Simulation summary

PET-OMat-S (machine-learned potential) run on Sr3Zr2NbO9 (#164) finished: unit cell volume = 214.0 Å³, number of atoms in the cell = 15
MACE-MPA-0+D3(BJ) (machine-learned potential) run on Ce2PdZnO6 (#148) finished: unit cell volume (hexagonal axes, Z = 3) = 387.3 Å³, volume per atom = 12.91 Å³